Computed values

With DFT-PBEsol, we obtain for the Ta-W-Co compound TaW3Co6 (P1, no. 1) a cell volume V of 124.0 Å³ and a number of atoms in the cell of 10. Calculations on CsGeO6Br (P312, no. 149) with DFT-PBEsol (remark: doubtful: two programs disagree under PBEsol) yield a cell volume V (9 atoms) of 141.7 Å³. With DFT-r2SCAN, we obtain for Pb(BF4)F (P4/nmm, no. 129) a cell volume V (14 atoms) of 252.8 Å³. With DFT-HSE06, we obtain for the Co-Pt-Ni-Cu compound CoPt4Ni2Cu (P4mm, no. 99) (remark: doubtful) a cell volume V (Z = 1) of 109.8 Å³. Calculations on K2TeI4 (I4/mmm, no. 139) with DFT-HSE06 yield a cell volume V of 651.1 Å³, a number of formula units Z of 2 and a volume per atom of 46.50 Å³. Calculations on indium aluminum antimonide (InAlSb2) (I-42d, no. 122) with r2SCAN+rVV10 yield a cell volume V of 507.0 Å³, a number of formula units Z of 4 and a volume per atom of 31.69 Å³. Calculations on BeB9O13(OH)3 (P1, no. 1) with DFT-r2SCAN yield a cell volume V (Z = 1) of 201.3 Å³. With r2SCAN+D4, we obtain for Bi(TeO3)I (Pnma) a cell volume V (Z = 4) of 511.0 Å³. With OFR2, we obtain for InTe-II a cell volume V (8 atoms) of 233.6 Å³. Calculations on Li2CaSiO4 (I-42m) with r2SCANh yield a cell volume V of 162.4 Å³ and a number of atoms in the cell of 16. Calculations on the Ca-Pd compound CaPd (Cmcm, no. 63) with DFT-r2SCAN yield a cell volume V of 185.2 Å³ and a number of atoms in the cell of 8. With vdW-DF3-opt2, we obtain for MoPt2-type VPt2 (Immm, no. 71) a cell volume V of 86.64 Å³ and a number of formula units Z of 2. With DFT-r2SCAN, we obtain for zinc tantalum tungsten nitride (Zn8Ta15WN32) (Cm, no. 8) a cell volume V (112 atoms) of 1331 Å³. With DFT-r2SCAN, we obtain for lithium magnesium bromide (Li2MgBr4) (Cmmm, no. 65) a cell volume V of 331.9 Å³, a number of atoms in the cell of 14 and a volume per atom of 23.71 Å³. With DFT-r2SCAN, we obtain for CuSiB6 (Cmce, no. 64) a cell volume V (Z = 8) of 570.2 Å³ and a volume per atom of 8.910 Å³. Calculations on Ga2AlPTe3 (Cm, no. 8) with DFT-PBEsol yield a cell volume V (14 atoms) of 379.1 Å³ and a volume per atom of 27.08 Å³.